Computed values

crystal & space group & system & theory & BEEF-vdW decomposition energy ΔE$_d$ (compound minus competing-phase mixture) [meV per atom] \\
\hline
Mn$_2$PdBi$_2$ & F$\bar{4}$3m, #216 & compare: mixture & BEEF-vdW against the same mixture relaxed again & 141 \\
Ca2Pd6Al & Fm-3m & compare: mixture & BEEF-vdW against the same mixture & 19 \\
Zn$_3$SnSe$_5$ & C222$_1$, #20 & compare: mixture & BEEF-vdW against the same mixture relaxed again & 5 \\